At the GGA-PBEsol level, cinnabar-type mercury telluride shows a volume of the unit cell (6 atoms) of 179.8 Å³.
According to HSE, K2(H3PO4)(SeO4) (Pc) has a volume of the conventional unit cell (Z = 2) of 418.2 Å³ and a volume per atom of 13.94 Å³.
According to r2SCAN+U+rVV10, Fe3Si4O10(OH)2 (P1) has a conventional cell volume of 230.8 Å³, a number of atoms in the cell of 21 and a volume per atom of 10.99 Å³.
According to r2SCAN+rVV10, Sr2YS3 (P63/mmc) has a unit cell volume (Z = 2) of 297.6 Å³ and a volume per atom of 24.80 Å³.
At the GFN1-xTB (tight binding) level, Sn3GeSi2 (I-4m2) shows a cell volume V (12 atoms) of 332.8 Å³.
According to r2SCAN+U, SrAmTiO4 (I4mm) has a unit cell volume (14 atoms) of 189.3 Å³ and a volume per atom of 13.52 Å³.
According to GGA-PBE, full-Heusler Ni2MnSn has a conventional cell volume (16 atoms) of 222.5 Å³.
According to MACE-MPA-0 (machine-learned potential), Sr2NbAuO6 (Fm-3m) has a unit-cell volume (40 atoms) of 564.8 Å³.